{"formula": "Ca3In2As4", "sg": "Pnnm, orthorhombic", "xc": "r2SCAN", "unit cell volume [Å³]": 466.0, "number of formula units Z": 2, "volume per atom [Å³]": 25.89}